Computed values

With r2SCAN meta-GGA, we obtain for CaMgB14 in Imma (at 600 K) an a-axis phonon thermal conductivity κph of 12 W/mK, a phonon thermal conductivity along b of 11 W/mK and a κph ∥ c of 13 W/mK.
Calculations on PdSe₂O₅ in C2/c, no. 15 (temperature: 600 K) with r2SCAN+rVV10 yield an a-axis phonon thermal conductivity κph of 1.5 W/mK, a phonon thermal conductivity along b of 1.8 W/mK and a κph ∥ c of 2.6 W/mK.